- LaScCu2O2Te2 in P4mm, on the lattice of LuScCu2O2Te2: r²SCAN (remark: without LO-TO splitting) highest zone-center phonon frequency 496 cm-1
- LaNiBi in P63/mmc: GGA-PBEsol (remark: without LO-TO splitting) highest zone-center phonon frequency 192 cm-1